DFT results

| crystal | symmetry | functional | Drude plasma energy ħω_p [eV] |
|---|---|---|---|
| Na₂RhSb | #216 | r2SCAN, from the optical spectrum | 5.17 |